Computed values

orthorhombic Al3 Fe5 (space group Cmmm)
functional: PBEsol
unit-cell volume: 178.1 Å³
number of atoms in the cell: 16
volume per atom: 11.13 Å³

zinc-blende HgSe
functional: PET-MAD-S 1.6 (machine-learned potential)
unit-cell volume: 238.4 Å³
number of atoms in the cell: 8
volume per atom: 29.80 Å³

tetragonal F2 Sn1 (space group P42/mnm)
functional: LDA
cell volume V: 106.9 Å³
number of formula units Z: 2

trigonal Hf2 S2 Se4 V1 (space group P-3m1)
functional: HSE06+D3(BJ)
unit cell volume (Z = 1): 192.7 Å³

trigonal Hg2 Pb1 S1 Se2 (space group P3m1)
functional: PBEsol
volume of the conventional unit cell (12 atoms): 366.5 Å³

η2-AlCu (space group C2/m)
functional: r²SCAN
conventional cell volume (20 atoms): 273.5 Å³
volume per atom: 13.67 Å³

rhombohedral C2 Ti1 W1 (space group R-3m)
functional: LDA
volume of the conventional unit cell (hexagonal axes, Z = 3): 117.8 Å³
volume per atom: 9.815 Å³

monoclinic Eu1 S2 (space group P21/c)
functional: r²SCAN
cell volume V (Z = 4): 264.0 Å³

orthorhombic Al4 Mo3 Ni2 (space group C222)
functional: LDA
conventional cell volume: 245.8 Å³
number of atoms in the cell: 18

triclinic Cd1 Cl1 H1 Hg1 S3 Zn1 (space group P-1)
functional: HSE06+D3
unit cell volume (32 atoms): 695.0 Å³
volume per atom: 21.72 Å³

LiCaSb (space group Pnma)
functional: r²SCAN
unit cell volume (12 atoms): 294.7 Å³
volume per atom: 24.56 Å³

Fe5Pt4Ni (space group Pmmm)
functional: PET-OMat-S (machine-learned potential)
unit cell volume: 128.8 Å³
number of atoms in the cell: 10

tetragonal As1 B1 O1 V1 (space group P4/nmm)
functional: MACE-MPA-0 (machine-learned potential)
unit cell volume (Z = 2): 110.6 Å³

rhombohedral O12 Sr1 W6 (space group R-3)
functional: r²SCAN
volume of the unit cell (hexagonal axes, 57 atoms): 699.4 Å³
volume per atom: 12.27 Å³

monoclinic Al1 Ga2 In1 P4 (space group Cm)
functional: LDA
volume of the conventional unit cell: 335.8 Å³
number of formula units Z: 2

tetragonal Cu1 La1 O1 S1 (space group P4/nmm)
functional: r2SCAN+rVV10
unit cell volume: 133.1 Å³
number of formula units Z: 2